We ran r²SCAN+U on Co2IO6 (P2/m) and found that its ⟨V_Bader⟩(Co) is 8.5 Å^3, its ⟨V_Bader⟩(I) is 8.6 Å^3 and its ⟨V_Bader⟩(O) is 12.9 Å^3.

When the actinium manganese iodide AcMn2I8 (C2/m) is calculated with r²SCAN+U+rVV10, the ⟨V_Bader⟩(Mn) is 16.3 Å^3, the ⟨V_Bader⟩(Ac) is 27.2 Å^3 and the ⟨V_Bader⟩(I) is 54.1 Å^3.